Computed values

crystal & space group & theory & reflectance (450 nm) [%] & reflectance (550 nm) [%] & reflectance (633 nm) [%] & reflectance (650 nm) [%] \\
\hline
tetragonal ScNiCu$_2$ & I$\bar{4}$m2 & DFT (r2SCAN) & 54 & 54 & 56 & 56 \\
cubic Y$_3$GaO & Pm$\bar{3}$m & DFT (r2SCAN) & 56 & 57 & 70 & 69 \\
tetragonal CrRhPt$_2$ & P4/mmm & DFT (r2SCAN) & 70 & 63 & 63 & 64 \\
LaNiPdGa & P-6m2 & DFT (r2SCAN) & 46 & 56 & 51 & 49 \\
rhombohedral Ca$_2$InN & R$\bar{3}$m & DFT (r2SCAN) & 44 & 55 & 61 & 61 \\
tetragonal MgTiIn$_2$ & P4/mmm & DFT (r2SCAN) & 54 & 55 & 51 & 52 \\
monoclinic WNi$_2$Rh$_2$ & C2/m & DFT (r2SCAN) & 64 & 62 & 63 & 63 \\
orthorhombic Sc$_4$SiCBi & Cmcm & DFT (r2SCAN) & 42 & 45 & 44 & 43 \\
monoclinic Y$_2$ScHf$_3$N$_6$ & C2/m & DFT (r2SCAN) & 3 & 74 & 87 & 88 \\
tetragonal BaPd$_4$As$_3$ & P4/mmm & DFT (r2SCAN) & 38 & 58 & 64 & 66 \\
trigonal CaLaCu$_2$Ga$_2$ & P$\bar{3}$m1 & DFT (r2SCAN) & 45 & 62 & 70 & 70 \\
ScAl2 & Cmmm & DFT (r2SCAN) & 55 & 56 & 61 & 61 \\
tetragonal CuPdOSe & P4/nmm & DFT (r2SCAN) & 53 & 44 & 48 & 49 \\
orthorhombic Zr$_3$Rh$_2$PdZn$_2$Al & Amm2 & DFT (r2SCAN) & 51 & 57 & 56 & 56 \\
monoclinic BaMg$_9$Al$_3$ & C2/m & DFT (r2SCAN) & 79 & 78 & 78 & 78 \\
monoclinic Ni$_2$Al$_9$ & P2$_1$/c & DFT (r2SCAN) & 73 & 72 & 70 & 70 \\
tetragonal Co$_2$Pt$_2$GeSi & P4mm & DFT (r2SCAN) & 49 & 53 & 49 & 49 \\
monoclinic Ag$_2$Ga$_5$Al$_5$ & C2/m & DFT (r2SCAN) & 87 & 88 & 87 & 87 \\
orthorhombic Ti$_3$MoIn$_2$ & Cmmm & DFT (r2SCAN) & 53 & 56 & 55 & 54 \\
tetragonal LaMg$_4$Si$_2$ & P4$_2$/mnm & DFT (r2SCAN) & 53 & 55 & 56 & 57 \\
SrAg6In2 & P4/mmm & DFT (r2SCAN) & 71 & 74 & 76 & 76 \\
trigonal Zr$_2$Cu$_4$GaAl & P$\bar{3}$m1 & DFT (r2SCAN) & 51 & 52 & 52 & 51 \\
tetragonal YBiTe & I4/mmm & r2SCAN+rVV10 & 39 & 40 & 31 & 31 \\
orthorhombic Sc$_3$Sn$_7$ & Cmmm & DFT (r2SCAN) & 62 & 64 & 66 & 66 \\
orthorhombic Ba$_2$Ga$_3$Ge & Fmmm & DFT (r2SCAN) & 40 & 39 & 47 & 47 \\
tetragonal La$_4$Co$_2$Pd & I$\bar{4}$2d & DFT (r2SCAN) & 57 & 61 & 61 & 62 \\
tetragonal Y$_2$Cu$_2$Zn & P4/mbm & DFT (r2SCAN) & 42 & 49 & 63 & 66 \\
cubic PtGaGe & F$\bar{4}$3m & DFT (r2SCAN) & 51 & 52 & 59 & 60 \\
La6BiSe5 & C2/m & r2SCAN+rVV10 & 24 & 23 & 13 & 13 \\
monoclinic Ag$_5$TeO$_5$ & C2/m & DFT (r2SCAN) & 17 & 18 & 21 & 22 \\
monoclinic Zn$_2$Ga$_4$Sn & C2/m & DFT (r2SCAN) & 88 & 88 & 86 & 86 \\
rhombohedral La$_3$MgRh$_8$ & R3m & DFT (r2SCAN) & 52 & 57 & 63 & 63 \\